Calculated properties

When ReTe2 (space group P-6m2) is calculated with r2SCAN+rVV10, the cell volume V is 317.7 Å³, the number of atoms in the cell is 12 and the volume per atom is 26.48 Å³.

When K₂Ca₂NpO₆ (space group C2/m, monoclinic) is calculated with r2SCAN+U, the volume of the unit cell (Z = 2) is 378.6 Å³ and the volume per atom is 17.21 Å³.

We ran PBE+U on HgV2P4O14 (space group P-1) and found that its volume of the unit cell (21 atoms) is 275.5 Å³.

When TaPd₂₄Cu₂Zn₁₀Al₁₁ (space group P-3m1, trigonal) is calculated with r2SCAN, the volume of the conventional unit cell is 676.8 Å³ and the number of atoms in the cell is 48.